Calculated properties

Crystal & Symmetry & System & Method & Remark & Result \\
\hline
Hf₃O₈Zr & P-1 & holes & r2SCAN + spin-orbit coupling & - & maximum PF/τ at room temperature 15 ×10¹⁰ W/(m K² s); maximum PF/τ at 600 K 30 ×10¹⁰ W/(m K² s); maximum PF/τ at 900 K 40 ×10¹⁰ W/(m K² s) \\
Lu₂O₄Zn & C2/m & holes & r2SCAN + spin-orbit coupling & - & maximum PF/τ at room temperature 11 ×10¹⁰ W/(m K² s); maximum PF/τ at 600 K 19 ×10¹⁰ W/(m K² s); maximum PF/τ at 900 K 21 ×10¹⁰ W/(m K² s) \\
FInO & Fddd & holes & HSE06 + spin-orbit coupling & - & maximum PF/τ at room temperature 21 ×10¹⁰ W/(m K² s); maximum PF/τ at 600 K 44 ×10¹⁰ W/(m K² s); maximum PF/τ at 900 K 61 ×10¹⁰ W/(m K² s) \\
Au₂CaSe₄Sn & I222 & electrons & r2SCAN + spin-orbit coupling & - & maximum PF/τ at room temperature 6.7 ×10¹⁰ W/(m K² s); maximum PF/τ at 600 K 15 ×10¹⁰ W/(m K² s); maximum PF/τ at 900 K 21 ×10¹⁰ W/(m K² s) \\
KLiPO3F·H2O & P21/c & electrons & HSE06 + spin-orbit coupling & - & maximum PF/τ at room temperature 3.0 ×10¹⁰ W/(m K² s); maximum PF/τ at 600 K 8.7 ×10¹⁰ W/(m K² s); maximum PF/τ at 900 K 15 ×10¹⁰ W/(m K² s) \\
AsFeP & P2₁/c & electrons & r2SCAN + spin-orbit coupling & The undoped crystal's own electrons and holes change the coefficient by 10 μV/K or more up to 10¹⁹ per cm³ at 600 K and up to 10²⁰ at 900 K, and the second set's often at heavier doping and lower temperature too. Those values hang on the gap, and on giving electrons and holes the same relaxation time. r2SCAN usually makes a gap too narrow & maximum PF/τ at room temperature 12 ×10¹⁰ W/(m K² s); maximum PF/τ at 600 K 32 ×10¹⁰ W/(m K² s); maximum PF/τ at 900 K 47 ×10¹⁰ W/(m K² s) \\
Al₄La₂O₉ & Pbam & electrons & r2SCAN + spin-orbit coupling & - & maximum PF/τ at room temperature 7.0 ×10¹⁰ W/(m K² s); maximum PF/τ at 600 K 8.2 ×10¹⁰ W/(m K² s); maximum PF/τ at 900 K 7.7 ×10¹⁰ W/(m K² s) \\
Bi2MgO4 & C2/m & electrons & r2SCAN + spin-orbit coupling & - & maximum PF/τ at room temperature 3.9 ×10¹⁰ W/(m K² s); maximum PF/τ at 600 K 12 ×10¹⁰ W/(m K² s); maximum PF/τ at 900 K 26 ×10¹⁰ W/(m K² s) \\
AgCoS₂ & R-3m & holes & r2SCAN + spin-orbit coupling & The undoped crystal's own electrons and holes change the coefficient by 10 μV/K or more up to 10¹⁹ per cm³ at 600 K and up to 10²⁰ at 900 K, and the second set's often at heavier doping and lower temperature too. Those values, of which some even have their sign reversed, hang on the gap, and on giving electrons and holes the same relaxation time. r2SCAN usually makes a gap too narrow. HSE06 gives these bands a gap of 1.23 eV & maximum PF/τ at room temperature 11 ×10¹⁰ W/(m K² s); maximum PF/τ at 600 K 27 ×10¹⁰ W/(m K² s); maximum PF/τ at 900 K 43 ×10¹⁰ W/(m K² s) \\
LaMoN₃ & R3c & holes & HSE06 + spin-orbit coupling & - & maximum PF/τ at room temperature 15 ×10¹⁰ W/(m K² s); maximum PF/τ at 600 K 47 ×10¹⁰ W/(m K² s); maximum PF/τ at 900 K 71 ×10¹⁰ W/(m K² s) \\
MgSe₄Y₂ & Fd-3m & electrons & r2SCAN + spin-orbit coupling & - & peak τ-scaled power factor σS²/τ at 600 K under the constraint abs(S) ≥ 100 μV K⁻¹ 6.8 ×10¹⁰ W/(m K² s); peak τ-scaled power factor σS²/τ at 900 K under the constraint abs(S) ≥ 100 μV K⁻¹ 15 ×10¹⁰ W/(m K² s) \\
Cd3BeTe4 & P-43m & holes & r2SCAN + spin-orbit coupling & - & maximum PF/τ at room temperature 7.1 ×10¹⁰ W/(m K² s); maximum PF/τ at 600 K 20 ×10¹⁰ W/(m K² s); maximum PF/τ at 900 K 36 ×10¹⁰ W/(m K² s) \\
BeSe & P4₂/mnm & holes & r2SCAN + spin-orbit coupling & - & maximum PF/τ at room temperature 6.3 ×10¹⁰ W/(m K² s); maximum PF/τ at 600 K 22 ×10¹⁰ W/(m K² s); maximum PF/τ at 900 K 45 ×10¹⁰ W/(m K² s) \\
α-OSn & P4/nmm & holes & HSE06 + spin-orbit coupling & - & maximum PF/τ at room temperature 7.2 ×10¹⁰ W/(m K² s); maximum PF/τ at 600 K 18 ×10¹⁰ W/(m K² s); maximum PF/τ at 900 K 30 ×10¹⁰ W/(m K² s) \\
double perovskite La₂LiO₆Sb & - & electrons & r2SCAN + spin-orbit coupling & - & maximum PF/τ at room temperature 4.0 ×10¹⁰ W/(m K² s); maximum PF/τ at 600 K 8.6 ×10¹⁰ W/(m K² s); maximum PF/τ at 900 K 11 ×10¹⁰ W/(m K² s) \\
CdMgTe₂ & R3m & holes & HSE06 + spin-orbit coupling & - & peak τ-scaled power factor σS²/τ at room temperature under the constraint abs(S) ≥ 100 μV K⁻¹ 6.5 ×10¹⁰ W/(m K² s) \\
Mg3Zr2TiN6 & C2/m & electrons & r2SCAN + spin-orbit coupling & The undoped crystal's own electrons and holes change the coefficient by 10 μV/K or more up to 10¹⁸ per cm³ at 900 K, and the second set's often at heavier doping and lower temperature too. Those values hang on the gap, and on giving electrons and holes the same relaxation time. r2SCAN usually makes a gap too narrow. HSE06 gives these bands a gap of 1.72 eV & maximum PF/τ at room temperature 11 ×10¹⁰ W/(m K² s); maximum PF/τ at 600 K 32 ×10¹⁰ W/(m K² s); maximum PF/τ at 900 K 51 ×10¹⁰ W/(m K² s) \\
CRh₃Tm & Pm-3m & electrons & r2SCAN + spin-orbit coupling & The undoped crystal's own electrons and holes change the coefficient by 10 μV/K or more up to 10²¹ per cm³ at 300 K, up to 10²¹ at 600 K and up to 10²¹ at 900 K, and the second set's often at heavier doping and lower temperature too. Those values, of which some even have their sign reversed, hang on the overlap, and on giving electrons and holes the same relaxation time. r2SCAN can close a real gap. In the DFT code and without spin-orbit coupling, HSE06 gives these bands no gap & maximum PF/τ at room temperature 1.6 ×10¹⁰ W/(m K² s); maximum PF/τ at 600 K 5.6 ×10¹⁰ W/(m K² s); maximum PF/τ at 900 K 8.0 ×10¹⁰ W/(m K² s) \\
CaH₄Rb₂ & I4/mmm & holes & HSE06 + spin-orbit coupling & - & maximum PF/τ at room temperature 21 ×10¹⁰ W/(m K² s); maximum PF/τ at 600 K 31 ×10¹⁰ W/(m K² s); maximum PF/τ at 900 K 35 ×10¹⁰ W/(m K² s) \\
Li₃NaSi₆ & Pnma & holes & r2SCAN + spin-orbit coupling & The undoped crystal's own electrons and holes change the coefficient by 10 μV/K or more up to 10¹⁸ per cm³ at 300 K, up to 10¹⁹ at 600 K and up to 10²⁰ at 900 K, and the second set's often at heavier doping and lower temperature too. Those values hang on the gap, and on giving electrons and holes the same relaxation time. r2SCAN usually makes a gap too narrow. HSE06 gives these bands a gap of 0.47 eV & maximum PF/τ at room temperature 3.8 ×10¹⁰ W/(m K² s); maximum PF/τ at 600 K 9.0 ×10¹⁰ W/(m K² s) \\
NaCl-type NPr & - & electrons & DFT-HSE06 & - & maximum PF/τ at room temperature 8.3 ×10¹⁰ W/(m K² s); maximum PF/τ at 600 K 22 ×10¹⁰ W/(m K² s); maximum PF/τ at 900 K 40 ×10¹⁰ W/(m K² s) \\
N₇P₃Sr₃ & P2/c & holes & HSE06 + spin-orbit coupling & - & maximum PF/τ at room temperature 14 ×10¹⁰ W/(m K² s); maximum PF/τ at 600 K 26 ×10¹⁰ W/(m K² s); maximum PF/τ at 900 K 32 ×10¹⁰ W/(m K² s) \\
BiGa3(BO3)4 & R32 & holes & HSE06 + spin-orbit coupling & - & maximum PF/τ at room temperature 10 ×10¹⁰ W/(m K² s); maximum PF/τ at 600 K 21 ×10¹⁰ W/(m K² s); maximum PF/τ at 900 K 28 ×10¹⁰ W/(m K² s) \\
AsLaS & Pnma & holes & r2SCAN + spin-orbit coupling & The undoped crystal's own electrons and holes change the coefficient by 10 μV/K or more up to 10¹⁸ per cm³ at 300 K, up to 10¹⁹ at 600 K and up to 10²⁰ at 900 K, and the second set's often at heavier doping and lower temperature too. Those values, of which some even have their sign reversed, hang on the gap, and on giving electrons and holes the same relaxation time. r2SCAN usually makes a gap too narrow. HSE06 gives these bands a gap of 0.10 eV & maximum PF/τ at room temperature 9.4 ×10¹⁰ W/(m K² s); maximum PF/τ at 600 K 12 ×10¹⁰ W/(m K² s); maximum PF/τ at 900 K 21 ×10¹⁰ W/(m K² s) \\